V₂MnFeIr₂Al₂ in P4̄m2, no. 115 was studied in r2SCAN, where its net magnetic moment equals 0.00 μB/formula unit.
Within HSE06+D3, Ag2CdSiTe4 in I-42m is found to have a total magnetic moment per formula unit of 0.00 μB.
KCrO(SO4) in C2/c was studied in r2SCAN+U (remark: the magnetic order is undecided), where its net moment per formula unit equals 0.00 μB.
CuHf₂S₄ in Fd3̄m, no. 227 was studied in r2SCAN+rVV10, where its net moment per formula unit equals 0.00 μB.
Within r2SCAN, CsCu5TeSe2 in Pm is found to have a magnetic moment of 0.00 μB per formula unit.
Within LDA (VWN), CoNi₃Al₂ in P4mm, no. 99 is found to have a net moment per formula unit of 0.41 μB.
Within r2SCAN+rVV10, CH7CuN9 in C2/c is found to have a total magnetic moment per formula unit of 0.00 μB.
Y₂Pd₃Si₂ in Pbam, no. 55 was studied in r2SCAN, where its net magnetic moment equals 0.00 μB/formula unit.